DFT results

When a native fluorine interstitial (F_i) in BFMg2O3 (space group Pnma) is calculated with HSE (remark: further charges may be stable), the transition level above valence band (+1/0) is 0.15 eV, the transition level below conduction band (+1/0) is 6.39 eV, the transition level above valence band (0/-1) is 1.46 eV and the transition level below conduction band (0/-1) is 5.08 eV.
When the silicon-titanium pair (Si_Hf–Ti_Hf) in ferroelectric orthorhombic hafnia is calculated with r²SCAN (remark: Si_Hf–Ti_Hf(-4) may not be converged), the transition level above valence band (-3/-4) is 4.79 eV.
When O vacancy in YBiO3 (space group R3c) is calculated with HSE (remark: further charges may be stable), the transition level above valence band (+2/0) is 2.44 eV and the transition level below conduction band (+2/0) is 1.87 eV.
We ran HSE on nitrogen incorporated on the tellurium sublattice (N_Te) in Ge7SnTe8 (space group R3m) (at (0.16, 0.84, 0.59) on the 9b Wyckoff position) and found that its transition level above valence band (0/-1) is 0.00 eV and its transition level below conduction band (0/-1) is 0.56 eV.
We ran DD-RSH-CAM on interstitial H in Ge2ON2 (space group Cmc21) and found that its transition level above valence band (+1/-1) is 4.73 eV and its transition level below conduction band (+1/-1) is 0.99 eV.
We ran DD-RSH-CAM on N on Al's site in AlN (space group F-43m) and found that its transition level above valence band (-1/-2) is 5.30 eV and its transition level below conduction band (-1/-2) is 0.27 eV.
When nickel incorporated on the gallium sublattice (Ni_Ga) in As3Ga5S3 (space group Pmm2) (1a site at (0, 0, 0)) is calculated with r2SCAN with HSE06 band edges, the transition level above valence band (0/-1) is 0.48 eV, the transition level below conduction band (0/-1) is 1.23 eV, the transition level above valence band (-1/-2) is 1.33 eV and the transition level below conduction band (-1/-2) is 0.38 eV.
When Cl on O's site in amorphous La2O3 (mean over sites) is calculated with r²SCAN (remark: the same calculation in HSE06 failed its lab check; a learned potential made the glass), the transition level above valence band (+1/0) is 3.33 eV and the transition level above valence band (0/-1) is 3.60 eV.